Simulation summary

Q: What does r²SCAN give for Ba5B3O9Cl in C2221, #20?
A: The conventional cell volume is 1238 Å³, the number of atoms in the cell is 72 and the volume per atom is 17.20 Å³.

Q: What does HSE06+D3 give for Sn2MgP2 in R-3m, #166?
A: The cell volume V (hexagonal axes) is 314.7 Å³ and the number of atoms in the cell is 15.

Q: What does GGA-PBE give for NaB2F7 in Pnn2, #34?
A: The volume of the unit cell (Z = 2) is 368.8 Å³.

Task: estimate the BEEF-vdW result for Cs2ReF2I4 in I4/mmm.
Answer: cell volume V 756.7 Å³, number of atoms in the cell 18 and volume per atom 42.04 Å³

Q: What does r²SCAN give for SrNb in P-3m1?
A: The volume of the unit cell (12 atoms) is 474.8 Å³ and the volume per atom is 39.57 Å³.

Task: estimate the HSEsol result for β-strontium cyanamide.
Answer: conventional cell volume (hexagonal axes) 201.1 Å³, number of formula units Z 3 and volume per atom 16.76 Å³

Task: estimate the r²SCAN+rVV10 result for VNiAgO4 in P4122, #91.
Answer: cell volume V (Z = 4) 313.3 Å³

Q: What does GGA-PBEsol give for NiCoFe2B2 in Pma2, #28?
A: The unit cell volume is 102.4 Å³ and the number of formula units Z is 2.

Q: What does GGA-PBEsol give for Cu5Ta in Cmmm, #65?
A: The volume of the unit cell is 150.7 Å³ and the number of formula units Z is 2.

Q: What does r²SCAN50+SOC give for BiCuK2 in Cmcm, #63?
A: The conventional cell volume (Z = 4) is 544.0 Å³ and the volume per atom is 34.00 Å³.

Q: What does GGA-PBEsol give for ZnPdY in P-62m, #189?
A: The conventional cell volume is 170.5 Å³ and the number of formula units Z is 3.

Task: estimate the PET-OMAD-S (machine-learned potential) result for ZrSi5N8 in Pm, #6.
Answer: conventional cell volume 160.8 Å³ and number of formula units Z 1

Task: estimate the PBEsol+D3(BJ) result for AlGa2InSb4 in Amm2, #38.
Answer: cell volume (16 atoms) 465.4 Å³

Task: estimate the Stillinger-Weber (force field) result for Zn2Hg3SeTe4 in Imm2.
Answer: conventional cell volume 607.1 Å³ and number of formula units Z 2

Task: estimate the r²SCAN+rVV10 result for MoTa3S8 in P63/mmc, #194.
Answer: volume of the conventional unit cell 456.7 Å³ and number of formula units Z 2

Q: What does LAK give for AlCa3O in Pm-3m, #221?
A: The volume of the unit cell is 113.4 Å³ and the number of atoms in the cell is 5.

Task: estimate the r²SCAN result for SnHfLi in P63/mmc, #194.
Answer: conventional cell volume 113.6 Å³ and number of formula units Z 2

Q: What does r²SCAN give for Zn2Sn2SeTe3 in P3m1, #156?
A: The unit cell volume is 279.2 Å³ and the number of formula units Z is 1.

Task: estimate the r²SCAN result for NaAg3Br3I in P4/mmm.
Answer: unit-cell volume (Z = 1) 207.6 Å³

Q: What does r²SCAN+rVV10 give for ErCaKCl6 in P-31c, #163?
A: The unit cell volume is 542.0 Å³ and the number of atoms in the cell is 18.

Task: estimate the GGA-PBEsol result for Cs2Ge2Cl5Br in Cmmm, #65.
Answer: conventional cell volume 582.9 Å³ and number of formula units Z 2

Task: estimate the MACE-MPA-0 (machine-learned potential) result for Y2MgGeO6 in P4/mmm, #123.
Answer: conventional cell volume (Z = 1) 111.4 Å³

Q: What does GGA-PBEsol give for AlAgPtPd in I4/mmm, #139?
A: The unit-cell volume (16 atoms) is 237.3 Å³.

Q: What does HSE give for Mn2Fe2N in P4/mmm?
A: The conventional cell volume is 61.39 Å³, the number of formula units Z is 1 and the volume per atom is 12.28 Å³.

Task: estimate the r²SCAN result for thulium disilicate (Tm2Si2O7) in C2/m, #12.
Answer: cell volume (Z = 2) 276.1 Å³ and volume per atom 12.55 Å³

Task: estimate the MACE-MPA-0 (machine-learned potential) result for zinc blende cadmium sulfide.
Answer: volume of the unit cell (8 atoms) 210.4 Å³ and volume per atom 26.30 Å³

Task: estimate the r²SCAN result for Sn2NiLaGe in I4mm, #107.
Answer: cell volume 221.8 Å³ and number of formula units Z 2

Task: estimate the HSE result for Ni4W3NbGe4 in Pm, #6.
Answer: cell volume V (12 atoms) 162.2 Å³ and volume per atom 13.52 Å³

Task: estimate the LDA result for YHBrI in P63mc, #186.
Answer: conventional cell volume (8 atoms) 180.8 Å³ and volume per atom 22.60 Å³

Task: estimate the r²SCAN result for NaMoO6P in P21/c, #14.
Answer: volume of the conventional unit cell 920.2 Å³ and number of atoms in the cell 72

Task: estimate the GGA-PBEsol result for cubic spinel germanium nitride.
Answer: volume of the conventional unit cell 558.1 Å³ and number of formula units Z 8

Task: estimate the HSE result for TaCu3Te2S2 in Cmm2, #35.
Answer: cell volume V 391.4 Å³, number of atoms in the cell 16 and volume per atom 24.46 Å³